Formula; Space group; System; Functional; Result
hexagonal WN2 (tungsten dinitride); P6422, hexagonal; -; DFT-r2SCAN; dNN(W–N) 1.84 angstrom
tetragonal AgCu2NbSe4; P-42m, tetragonal; T = 600 K; r2SCAN+rVV10; "frequency below which phonons contribute 50% of κL in 100 nm grains 32 cm-1; frequency below which phonons contribute 90% of κL in 100 nm grains 68 cm-1"
tetragonal YNbSi; P4/nmm, tetragonal; -; DFT-r2SCAN; compression modulus 107 GPa
monoclinic RbHgZnCl5; C2/c, monoclinic; -; r2SCAN+rVV10; "E_above_hull 19 meV per atom; cohesive energy of the solid 2.67 eV/atom; volumetric mass density 3.97 g/cm³; heat of formation with spin-orbit effects included -1.434 eV/atom"